Simulation summary

| Crystal | Space group | Functional | min. optical phonon freq. at Γ (imag. as negative) [cm-1] |
|---|---|---|---|
| tetragonal ZnAgCu2 | P4mm, #99 | GGA-PBEsol | 111.5 |